Task: estimate the r2SCAN+rVV10 result for the GaAs(111)A (F4̄3m)/InSe(0001) (P6₃/mmc) interface, lattice match 2.
Answer: work of separation per unit area 0.370 J/m2, minimum atom–atom distance between film and substrate 2.99 Å and dipole-induced potential shift at the interface 0.228 eV